Computed values

## pyrite-type MnSe2 (space group Pa-3)
B3LYP results
calculated direct gap E<sub>g</sub>^dir: 2.37 eV

## orthorhombic VCrO<sub>4</sub> (space group Pmn2<sub>1</sub>)
HSE06 results
calculated direct gap E<sub>g</sub>^dir: 1.93 eV

## monoclinic MgB<sub>2</sub>F<sub>8</sub> (space group C2/c)
HSE06 results
calculated direct gap E<sub>g</sub>^dir: 10.64 eV
calculated band gap including spin-orbit coupling: 10.63 eV

## tetragonal ZnBeP<sub>4</sub> (space group P4<sub>1</sub>)
r²SCANh results
calculated direct gap E<sub>g</sub>^dir: 2.14 eV
ρ: 3.05 g/cm³
signed distance to the hull of all other phases (positive above): 30 meV/atom

## NaLaSn2(P2S6)2 (space group P1)
HSE06 results
calculated direct gap E<sub>g</sub>^dir: 3.12 eV
calculated band gap including spin-orbit coupling: 2.89 eV

## monoclinic WZn<sub>2</sub>AgO<sub>6</sub> (space group C2/m)
HSE06 results
calculated direct gap E<sub>g</sub>^dir: 2.01 eV
calculated band gap including spin-orbit coupling: 1.87 eV

## BaTaO2N (space group P4mm)
HSE06 results
calculated direct gap E<sub>g</sub>^dir: 2.77 eV
calculated band gap including spin-orbit coupling: 2.58 eV
calculated direct gap E<sub>g</sub>,dir with spin-orbit coupling included: 2.74 eV
experimental value: BaTaO2N (Pm-3m): optical gap 1.9 eV (powder, optical absorption edge)

## monoclinic Fe<sub>2</sub>TlBr<sub>8</sub> (space group C2/m)
HSE06 results
calculated direct gap E<sub>g</sub>^dir: 0.89 eV
calculated band gap including spin-orbit coupling: 0.87 eV

## monoclinic AuAgCa<sub>2</sub>Sb<sub>2</sub> (space group Pm)
HSE06 results
calculated direct gap E<sub>g</sub>^dir: 0.10 eV
calculated band gap including spin-orbit coupling: 0.00 eV

## orthorhombic Ga<sub>2</sub>MgLiBr<sub>5</sub> (space group Cmc2<sub>1</sub>)
r²SCAN+rVV10 results
calculated direct gap E<sub>g</sub>^dir: 2.91 eV

## Lu2CdO4 (space group Fd-3m)
r²SCAN0 results
calculated direct gap E<sub>g</sub>^dir: 4.93 eV
ρ: 8.60 g/cm³
signed distance to the hull of all other phases (positive above): 47 meV/atom

## orthorhombic Ca<sub>2</sub>TlNaF<sub>8</sub> (space group Pmmm)
HSE06 results
calculated direct gap E<sub>g</sub>^dir: 4.31 eV
calculated band gap including spin-orbit coupling: 4.33 eV
calculated direct gap E<sub>g</sub>,dir with spin-orbit coupling included: 4.33 eV

## monoclinic BiSrO<sub>3</sub>
HSE06 results
calculated direct gap E<sub>g</sub>^dir: 2.26 eV
calculated band gap including spin-orbit coupling: 1.23 eV
ρ: 7.45 g/cm³
signed distance to the hull of all other phases (positive above): 11 meV/atom

## chalcopyrite BeGeP<sub>2</sub>
HSE06+D3 results
calculated direct gap E<sub>g</sub>^dir: 1.81 eV
calculated band gap including spin-orbit coupling: 1.48 eV
ρ: 3.56 g/cm³
signed distance to the hull of all other phases (positive above): -38 meV/atom

## orthorhombic Re<sub>2</sub>PdO<sub>8</sub> (space group C222<sub>1</sub>)
HSE06 results
calculated direct gap E<sub>g</sub>^dir: 3.04 eV

## triclinic V<sub>4</sub>O<sub>5</sub>F<sub>7</sub> (space group P1)
r²SCAN+U results
calculated direct gap E<sub>g</sub>^dir: 1.41 eV

## triclinic Ag<sub>3</sub>Na<sub>2</sub>F<sub>8</sub> (space group P-1)
HSE06 results
calculated direct gap E<sub>g</sub>^dir: 2.78 eV

## orthorhombic TaAcCeN<sub>4</sub> (space group Cmcm)
HSE06 results
calculated direct gap E<sub>g</sub>^dir: 1.28 eV
calculated band gap including spin-orbit coupling: 1.17 eV
calculated direct gap E<sub>g</sub>,dir with spin-orbit coupling included: 1.17 eV

## CdBeS2 (space group Pmc21)
HSE06 results
calculated direct gap E<sub>g</sub>^dir: 3.25 eV
calculated band gap including spin-orbit coupling: 3.25 eV

## monoclinic NpIn<sub>2</sub>CdCl<sub>8</sub> (space group P2/m)
HSE06 results
calculated direct gap E<sub>g</sub>^dir: 1.76 eV

## Rb3U3SnSe8 (space group R-3m)
HSE06 results
calculated direct gap E<sub>g</sub>^dir: 0.85 eV

## Ba3MgPu2O9 (space group P-3m1)
HSE06 results
calculated direct gap E<sub>g</sub>^dir: 2.93 eV

## Fr2AgNiF6 (space group I4/mmm)
HSE06 results
calculated direct gap E<sub>g</sub>^dir: 1.89 eV
calculated band gap including spin-orbit coupling: 1.76 eV

## monoclinic VNaCl<sub>2</sub>F<sub>4</sub> (space group C2/m)
HSE06 results
calculated direct gap E<sub>g</sub>^dir: 2.63 eV
calculated band gap including spin-orbit coupling: 2.63 eV

## tetragonal Mn<sub>2</sub>SiO<sub>4</sub> (space group I4/mmm)
r2SCAN results
calculated direct gap E<sub>g</sub>^dir: 3.27 eV

## triclinic ordered InTe<sub>0.5</sub>S<sub>2.5</sub> (space group P1)
r²SCAN+rVV10 results
calculated direct gap E<sub>g</sub>^dir: 1.58 eV

## rutile TiO<sub>2</sub> (space group P4<sub>2</sub>/mnm)
r2SCAN results
calculated direct gap E<sub>g</sub>^dir: 2.21 eV
experimental value: smallest direct gap 3.2 eV (rutile)

## Na3Y3ZrS8 (space group R-3m)
HSE06 results
calculated direct gap E<sub>g</sub>^dir: 2.80 eV
calculated band gap including spin-orbit coupling: 2.77 eV

## triclinic TiCuPSe<sub>5</sub> (space group P-1)
HSE06 results
calculated direct gap E<sub>g</sub>^dir: 0.95 eV
calculated band gap including spin-orbit coupling: 0.93 eV

## triclinic NiV<sub>5</sub>P<sub>6</sub>O<sub>24</sub> (space group P1)
HSE06 results
calculated direct gap E<sub>g</sub>^dir: 0.68 eV

## rhombohedral Ge<sub>2</sub>O<sub>3</sub> (space group R-3)
HSE06 results
calculated direct gap E<sub>g</sub>^dir: 4.61 eV
calculated band gap including spin-orbit coupling: 3.88 eV

## orthorhombic BiMg<sub>2</sub>KTe (space group Pnma)
HSE06+D3 results
calculated direct gap E<sub>g</sub>^dir: 1.67 eV
ρ: 4.80 g/cm³